Computed values

formula; symmetry; method; Heyd–Scuseria–Ernzerhof (HSE06) bulk modulus B [GPa]; modulus of rigidity from HSE06 [GPa]; HSE06 Young's modulus [GPa]
zavaritskite (BiOF); P4/nmm, #129; hybrid DFT (HSE06); 123; 43; 115